Calculated properties

## Yb3Ag4 (R-3)
DFT (r2SCAN) results
mass density: 9.67 g/cm³
energy above the convex hull of competing phases: 21 meV atom⁻¹
E_coh: 2.81 eV/atom
N(EF): 0.70 per eV per atom

## tetragonal NiAlSi₂P₄ (#121)
DFT (r2SCAN) results
mass density: 3.08 g/cm³
energy above the convex hull of competing phases: 62 meV atom⁻¹
E_coh: 4.26 eV/atom
N(EF): 0.43 per eV per atom